Compound, Symmetry, Method, Unit cell volume (36 atoms) [Å³], Volume per atom [Å³]
vacancy-ordered double perovskite Cl6PdRb2, Fm-3m, DFT-PBEsol, 944.7, 26.24